First-principles data

| compound | symmetry | functional | remark | magnetization M [Bohr magnetons per atom] |
|---|---|---|---|---|
| Sr2YOsO6 | P21/c | r²SCAN | - | 0.0 |
| copper(I) oxide | Fd3̄m | r2SCAN+rVV10 | - | 0.0 |
| scandium dioxide | C2/m | r²SCAN | - | 0.0 |
| Co₄TiW | F4̄3m | r²SCAN | - | 1.1 |
| YbPo | Fm-3m | r²SCAN | - | 0.0 |
| CoSiY₂ | Amm2 | r²SCAN | - | 0.2 |
| Co₅Re | Pmmn | r²SCAN | the magnetic order is undecided | 1.1 |
| HfLi₃Pu₂Se₆ | C2/m | r²SCAN | - | 0.9 |